Calculated properties

* orthorhombic PtIrCrV (Pmmm): DFT-r2SCAN modulus of rigidity 134 GPa, elastic modulus (E) 336 GPa, Poisson's ratio ν 0.25, density 14.6 g/cm3, inverse volume compressibility 226 GPa, universal anisotropy index A^U 0.61
* cubic InSc3P (Pm-3m): DFT-r2SCAN modulus of rigidity 53.1 GPa, elastic modulus (E) 129 GPa, Poisson's ratio ν 0.22, density 4.01 g/cm3, inverse volume compressibility 76.1 GPa, universal anisotropy index A^U 1.2
* LiSbO3 (Pnna): DFT-r2SCAN modulus of rigidity 70.8 GPa, elastic modulus (E) 177 GPa, Poisson's ratio ν 0.25, density 5.42 g/cm3, inverse volume compressibility 110 GPa, universal anisotropy index A^U 0.56
* monoclinic Al2Cu4Sr3 (C2/m): DFT-r2SCAN modulus of rigidity 23.3 GPa, elastic modulus (E) 59.2 GPa, Poisson's ratio ν 0.27, density 4.62 g/cm3, inverse volume compressibility 40.2 GPa, universal anisotropy index A^U 1.4